First-principles data

monoclinic HfO2 (P21/c, no. 14), Si–Al complex (Si_Hf–Al_Hf)
functional: HSE06
remark: some electrons of Al_Hf–Si_Hf(-3) may be the host's own; some electrons of Si_Hf(-2) may be the host's own
E_bind (positive if bound) for Fermi level at the conduction band minimum: 0.05 eV

ordered Hf0.5Zr0.5O2 (Pc, no. 7), Ti–Sc complex (Ti_Hf–Sc_Hf), alloy in an ordered configuration
functional: HSE06
E_bind (positive if bound) for Fermi level in the middle of the gap: 0.08 eV
E_bind (positive if bound) for Fermi level at the conduction band minimum: -0.26 eV
E_bind (positive if bound) for neutral defects: 0.14 eV